Calculations on ReW₃Se₄Te₄ in P3m1 with r²SCAN+rVV10 yield a unit cell volume (12 atoms) of 277.7 Å³.
With GGA-PBEsol, we obtain for BeHgS$_2$ in R3m a unit cell volume (hexagonal axes, 12 atoms) of 231.3 Å³.
With r²SCAN, we obtain for PbNi$_2$Hf$_2$ in Cmmm a unit cell volume (10 atoms) of 178.3 Å³.
Calculations on Ag2CuIn in P3m1 with MACE-MPA-0 (machine-learned potential) yield a unit cell volume (4 atoms) of 73.08 Å³ and a volume per atom of 18.27 Å³.
Calculations on NaPbFeO4 in Pmc21 with r²SCAN+U yield a unit cell volume (Z = 4) of 336.8 Å³ and a volume per atom of 12.03 Å³.
With r²SCAN, we obtain for Ti6Al2O in P-3m1 a unit cell volume of 135.0 Å³, a number of atoms in the cell of 9 and a volume per atom of 15.00 Å³.
Calculations on PbSn$_2$Ba$_3$O$_9$ in P$\bar{3}$m1 with HSE06 yield a unit cell volume of 217.4 Å³ and a number of atoms in the cell of 15.
With PET-OMat-S (machine-learned potential), we obtain for elpasolite ScKCs$_2$Cl$_6$ a unit cell volume (Z = 4) of 1357 Å³.